First-principles data

Ca3Ag2Ga2 in Pbcm was studied in r²SCAN, where its DOS(EF) equals 0.47 per eV per atom.
Within r²SCAN+rVV10, tetragonal La3SiN in P4/mbm, tetragonal is found to have a DOS(EF) of 0.64 per eV per atom.
Within r²SCAN, tetragonal Li3ScCd4 in P4/mmm, tetragonal is found to have a DOS(EF) of 0.46 per eV per atom.
Within r²SCAN, BaFe2H6 in P6/mmm is found to have a DOS(EF) of 0.16 per eV per atom.
Within r²SCAN, Ca2Y2In3 in R-3m is found to have a DOS(EF) of 0.69 per eV per atom.
monoclinic VCoSi in P21/m, monoclinic was studied in r²SCAN, where its DOS(EF) equals 0.44 per eV per atom.
Within r²SCAN, cubic MgZrNiPt in F-43m, cubic is found to have a DOS(EF) of 0.45 per eV per atom.
trigonal BaSn6Te8 in P-3, trigonal was studied in r²SCAN+rVV10, where its DOS(EF) equals 0.47 per eV per atom.
tetragonal SrPdAl in P4/nmm, tetragonal was studied in r²SCAN, where its DOS(EF) equals 0.61 per eV per atom.
tetragonal Rh2GaSi in P4/mmm, tetragonal was studied in r²SCAN, where its DOS(EF) equals 0.31 per eV per atom.
Mn2Co in I4/mmm was studied in r²SCAN, where its DOS(EF) equals 0.15 per eV per atom.
Within r²SCAN, hexagonal Sc2ZrB6 in P6/mmm, hexagonal is found to have a DOS(EF) of 0.25 per eV per atom.
Within r²SCAN, hexagonal Zr4InGaC2 in P-6m2, hexagonal is found to have a DOS(EF) of 0.28 per eV per atom.
Within r²SCAN, tetragonal ScNiGaN in P4/nmm, tetragonal is found to have a DOS(EF) of 0.35 per eV per atom.
Within r²SCAN, monoclinic AgGaAl in C2/m, monoclinic is found to have a DOS(EF) of 0.27 per eV per atom.
orthorhombic Mg2Au3Al in Cmmm, orthorhombic was studied in r²SCAN, where its DOS(EF) equals 0.26 per eV per atom.
tetragonal Ti2RuIr in P4/mmm, tetragonal was studied in r²SCAN, where its DOS(EF) equals 0.72 per eV per atom.
orthorhombic Fe3Co3Si2 in Pmmm, orthorhombic was studied in r²SCAN, where its DOS(EF) equals 0.26 per eV per atom.
Within r²SCAN, monoclinic Sc2PdSi3 in Cm, monoclinic is found to have a DOS(EF) of 0.39 per eV per atom.
Within r²SCAN, hexagonal Hf2V3Ru in P63/mmc, hexagonal is found to have a DOS(EF) of 0.60 per eV per atom.
orthorhombic Ta2Rh5Ge in Pbam, orthorhombic was studied in r²SCAN, where its DOS(EF) equals 0.66 per eV per atom.
orthorhombic La3Cu4Ga4 in Immm, orthorhombic was studied in r²SCAN, where its DOS(EF) equals 0.80 per eV per atom.
Within r²SCAN, CrFe4Ga in Imma is found to have a DOS(EF) of 0.61 per eV per atom.
Within r²SCAN, hexagonal Y2Zn6Ge3 in P-62m, hexagonal is found to have a DOS(EF) of 0.15 per eV per atom.